CuAu-ordered GaAlN2 by PBEsol, with HSE06's band energies → share of electron resistivity from LA and TA phonon scattering (nearest 5%) 20 %, electron transport lifetime τ_tr 160 fs, electron mobility μ_e along the most favorable axis, from full electron–phonon matrix elements 1100 cm²/Vs, abs(S) at n_e = 10¹⁸ cm⁻³ (same model) 290 μV/K, electron density-of-states effective mass (HSE06) 0.28 m_0, in-plane (basal) mobility of electrons in a uniaxial crystal 1100 cm²/Vs
orthorhombic barium disilicide by PBEsol, with HSE06's band energies → share of electron resistivity from LA and TA phonon scattering (nearest 5%) 5 %, electron transport lifetime τ_tr 18 fs, electron mobility μ_e along the most favorable axis, from full electron–phonon matrix elements 67 cm²/Vs, abs(S) at n_e = 10¹⁸ cm⁻³ (same model) 450 μV/K, electron density-of-states effective mass (HSE06) 1.03 m_0, weighted electron mobility μ(m*_DOS/m_e)^(3/2) 53 cm²/Vs